Computed values

Cr2ZrS4 (C2/m), spins alternating (010) planes by vdW-DF2 => magnetic moment per atom 0.00 μ_B/atom
MnRh2Al3 (#123), (001)-plane biaxial strain: +0.75% by revTPSS => magnetic moment per atom 0.38 μ_B/atom
ZnAl2SiN4 (#31) by r²SCAN => magnetic moment per atom 0.00 μ_B/atom
LiNiCl4 (#2) by r2SCAN+U+rVV10 => magnetic moment per atom 0.00 μ_B/atom
Ba2OsBiO6 (R-3), +1.5% uniaxial strain along [1-100], other dimensions held by HSE06 (remark: not the ground state) => magnetic moment per atom 0.30 μ_B/atom
ZnPSeS2 (C2/m) by r2SCAN+D4 => magnetic moment per atom 0.00 μ_B/atom
WCoNi2Ge2 (#99), using the WPdNi2Ge2 cell parameters by HSE06 => magnetic moment per atom 0.49 μ_B/atom
Cs3Na2PuCl9 (P-3m1) by r2SCAN+rVV10 => magnetic moment per atom 0.27 μ_B/atom
BaRu3O12 (#161) by r²SCAN => magnetic moment per atom 0.12 μ_B/atom
KH2MnPO5 (#31), (100) facet, thickness t = 5.7 Å by r²SCAN (remark: not the ground state) => magnetic moment per atom 0.50 μ_B/atom
TaNbV2O6 (#146), collinear AFM, moments changing sign from one (0001) plane to the next by PBEsol => magnetic moment per atom 0.15 μ_B/atom
SiAsS (#2) by r2SCAN+D4 => magnetic moment per atom 0.00 μ_B/atom
Gd3Ir (#62) by r²SCAN => magnetic moment per atom 5.75 μ_B/atom
C20H16N4O16Yb2 (#2) by r2SCAN+rVV10 => magnetic moment per atom 0.00 μ_B/atom
Cs2LiCdSb2 (Ibam) by r2SCAN+rVV10 => magnetic moment per atom 0.08 μ_B/atom
MnCu3Te2Se2 (#35) by PBEsol => magnetic moment per atom 0.25 μ_B/atom
C32H28CuN4O8 (#2) by r2SCAN+rVV10 => magnetic moment per atom 0.01 μ_B/atom
GdTeBr (Pmmn) by r2SCAN+rVV10 => magnetic moment per atom 0.00 μ_B/atom
WCo5Ga4 (P4/mmm) by r²SCAN => magnetic moment per atom 0.01 μ_B/atom
Ce2Ir3PdSi4 (#115) by HSE06 => magnetic moment per atom 0.19 μ_B/atom
RuTeSe (#31) by r²SCAN => magnetic moment per atom 0.00 μ_B/atom
NiGa2Se4 (P1) by r²SCAN => magnetic moment per atom 0.00 μ_B/atom
Cs2NbF6 (#164) by r²SCAN (remark: the magnetic order is undecided) => magnetic moment per atom 0.00 μ_B/atom
Ca3Mn2O5 (#71) by rVV10 => magnetic moment per atom 0.64 μ_B/atom